Within r2SCAN+rVV10, ordered Mg0.5Hg0.5Te in Pmn21 is found to have an electron density-of-states effective mass of 0.12 m_e, a CB effective density of states at 300 K of 9.8e+17 cm^-3, an energy separation between the two lowest conduction bands of 1.25 eV, a hole effective mass m_h* of 0.44 m_e, a valence-band density-of-states effective mass of 1.2 m_e and a 300 K effective density of valence-band states N_V of 3.1e+19 cm^-3.

LiCe5S8 in I-4 was studied in r2SCAN meta-GGA, where its electron density-of-states effective mass equals 12 m_e, its CB effective density of states at 300 K equals 9.8e+20 cm^-3, its separation between the lowest conduction band and the next one of the same spin equals 0.00 eV, its energy separation to the opposite-spin conduction band minimum equals 0.17 eV, its valence-band density-of-states effective mass equals 22 m_e and its 300 K effective density of valence-band states N_V equals 2.7e+21 cm^-3.

K2CuBr4 in P4/mmm was studied in r2SCAN+rVV10, where its electron density-of-states effective mass equals 13 m_e, its CB effective density of states at 300 K equals 1.2e+21 cm^-3, its separation between the lowest conduction band and the next one of the same spin equals 2.48 eV, its hole effective mass m_h* equals 2.4 m_e, its valence-band density-of-states effective mass equals 5.9 m_e and its 300 K effective density of valence-band states N_V equals 3.6e+20 cm^-3.

CuMgF6 in P312 was studied in r2SCAN meta-GGA, where its electron density-of-states effective mass equals 8.8 m_e, its CB effective density of states at 300 K equals 6.5e+20 cm^-3, its energy separation to the opposite-spin conduction band minimum equals 0.60 eV, its hole effective mass m_h* equals 3.9 m_e, its valence-band density-of-states effective mass equals 5.4 m_e and its 300 K effective density of valence-band states N_V equals 3.2e+20 cm^-3.

Within r2SCAN+U+rVV10, Fr2LiMoI6 in Fm-3m is found to have an electron density-of-states effective mass of 0.74 m_e, a CB effective density of states at 300 K of 1.6e+19 cm^-3, a separation between the lowest conduction band and the next one of the same spin of 0.33 eV, a hole effective mass m_h* of 1.1 m_e, a valence-band density-of-states effective mass of 4.1 m_e and a 300 K effective density of valence-band states N_V of 2.1e+20 cm^-3.

C3H8N4O2S in P21/c was studied in r2SCAN+rVV10, where its electron density-of-states effective mass equals 7.1 m_e, its CB effective density of states at 300 K equals 4.8e+20 cm^-3, its energy separation between the two lowest conduction bands equals 0.00 eV, its hole effective mass m_h* equals 3.8 m_e, its valence-band density-of-states effective mass equals 5.1 m_e and its 300 K effective density of valence-band states N_V equals 2.9e+20 cm^-3.

Within r2SCAN+rVV10, C22H28N6O8Zn in P-1 is found to have an electron density-of-states effective mass of 6.2 m_e, a CB effective density of states at 300 K of 3.9e+20 cm^-3, an energy separation between the two lowest conduction bands of 0.92 eV, a hole effective mass m_h* of 7.8 m_e, a valence-band density-of-states effective mass of 7.2 m_e and a 300 K effective density of valence-band states N_V of 4.8e+20 cm^-3.

K2AuAlCl6 in C2 was studied in r2SCAN+rVV10, where its electron density-of-states effective mass equals 0.96 m_e, its CB effective density of states at 300 K equals 2.4e+19 cm^-3, its energy separation between the two lowest conduction bands equals 1.08 eV, its hole effective mass m_h* equals 6.0 m_e, its valence-band density-of-states effective mass equals 12 m_e and its 300 K effective density of valence-band states N_V equals 1e+21 cm^-3.